crystal  space group  system  method  remark  total magnetic moment per atom [μB per atom]
Hf3GeSi  Cmmm  -  r²SCAN  -  0.00
GaMg5Sc6  Cmmm  -  r²SCAN  -  0.08
U3Si2C2  I4/mmm  -  r²SCAN  -  0.21
YNi2ScO7  Imma  -  r2SCAN+U  -  0.00
V2MnB4  Immm  -  DFT-LDA  -  0.20
Er5P4S  I4/m  -  r²SCAN  4f moments left out  0.00
Cs2Pa(BO3)2  R-3m  -  r²SCAN  -  0.00
NaTl3Lu2Mn2Sc2S10  P3m1  -  r²SCAN  -  0.00
MnNi2Pd2Cu3  P4mm  -  r²SCAN  -  0.60
IrLaBa2O6  C2/m  -  r²SCAN  -  0.20
Ni5Al  Cmmm  -  r²SCAN  -  0.36
ZnCoSr2O2Se2  P3m1  -1.5% strain applied along the [11-20] axis  r²SCAN  not the ground state  0.38
Ba12V4O19  C2/m  -  r²SCAN  -  0.11
Sc2B3O  R-3m  -  r²SCAN  -  0.00
MgZn2O3  I4/mmm  -  r²SCAN  -  0.00
C26H20CoN10S2  C2/m  -  r2SCAN+rVV10  -  0.00
GdNaTe2  R-3m  -  r2SCAN+rVV10  -  0.00
MoBa2O4  I4/mmm  -  r²SCAN  -  0.00
IrRuBa3LiO9  P63mc  -  r²SCAN  -  0.00
Al2Se3  R-3c  -  r²SCAN  -  0.00
Al2CuFe  P4/mmm  -  r²SCAN  -  0.00
Ba18BiV11O48  Cm  -  r²SCAN  -  0.00
RuMnSb6  C2/m  -  r2SCAN+rVV10  -  0.38
Zr2Sb  I4/mmm  -  r²SCAN  -  0.00
Fe5BGe2  I4/mcm  -  r²SCAN  -  1.40
PaHTeI  R3m  -  r2SCAN+rVV10  -  0.25
NbLi8O6  P-1  -  r²SCAN  -  0.00
Ag3BO3  R-3c  -  r²SCAN  -  0.00
MnHfCl6  R-3  -  WC  -  0.62
TiHfBr6  P-31m  +4.5% isotropic strain within the (11-20) plane  GGA-PBEsol  doubtful: the k-mesh, or the interpolation on it, may be too coarse  0.12
GaZnGeCON  P3m1  -  HSE  -  0.00
Zr6TiIn5  P2/m  -  r²SCAN  -  0.00